DFT results

| Crystal | Symmetry | Theory | Remark | Pugh ratio (K/G) | Speed of sound (longitudinal) [km/s] | Speed of sound (transverse waves) [km/s] | Mean sound speed [km/s] | Debye characteristic temperature [K] | κL,min [W/m-K] |
|---|---|---|---|---|---|---|---|---|---|
| Pd8Ge2Bi | C2/m | r2SCAN | metallic, and in good metals electrons carry most of the heat | 3.85 | 4.03 | 1.77 | 2.00 | 236 | 0.66 |
| LaSbO3 | R3m | r2SCAN | - | 3.49 | 3.72 | 1.69 | 1.91 | 207 | 0.52 |
| Na5InS4 | P21/m | r2SCAN | - | 2.31 | 4.07 | 2.13 | 2.38 | 249 | 0.57 |
| La3Pt4In2Ge2 | P-3m1 | r2SCAN | metallic, and in good metals electrons carry most of the heat | 3.32 | 3.60 | 1.67 | 1.88 | 196 | 0.47 |
| Zr2AsTe | P6_3/mmc | r2SCAN | metallic, and in good metals electrons carry most of the heat | 1.93 | 4.94 | 2.74 | 3.05 | 320 | 0.72 |
| Ba3ZrTi2O9 | P-3m1 | r2SCAN | - | 1.57 | 7.24 | 4.25 | 4.71 | 591 | 1.6 |
| VCuZnAl | P4mm | r2SCAN | metallic, and in good metals electrons carry most of the heat | 2.31 | 5.57 | 2.92 | 3.26 | 409 | 1.1 |
| NbNi6Zn5 | P2/m | r2SCAN | metallic, and in good metals electrons carry most of the heat | 3.04 | 5.32 | 2.55 | 2.86 | 372 | 1.1 |
| Ni2Fe3Sb(PO4)6 | R3 | r²SCAN+U | - | 2.37 | 7.77 | 4.03 | 4.52 | 586 | 1.7 |
| La6RuZn5 | Immm | r2SCAN | metallic, and in good metals electrons carry most of the heat | 2.55 | 3.50 | 1.78 | 1.99 | 201 | 0.45 |
| Ag2ZnBi | P4/mmm | r2SCAN | metallic, and in good metals electrons carry most of the heat | 4.49 | 3.11 | 1.29 | 1.46 | 160 | 0.43 |
| ZrFeRh4Zn2 | P4/mmm | r2SCAN | metallic, and in good metals electrons carry most of the heat | 2.29 | 5.60 | 2.94 | 3.29 | 404 | 1.1 |
| Zn3Mn2O7 | Cmc2_1 | r²SCAN+U | - | 2.20 | 7.38 | 3.92 | 4.38 | 615 | 1.9 |
| Rh2InGa | P4/mmm | r2SCAN | metallic, and in good metals electrons carry most of the heat | 2.51 | 5.16 | 2.63 | 2.95 | 356 | 0.95 |
| MoIrP | Pnma | r2SCAN | metallic, and in good metals electrons carry most of the heat | 2.03 | 5.89 | 3.21 | 3.58 | 444 | 1.2 |
| BiNbSe | C2/m | r2SCAN | metallic, and in good metals electrons carry most of the heat | 1.81 | 3.53 | 1.99 | 2.22 | 228 | 0.50 |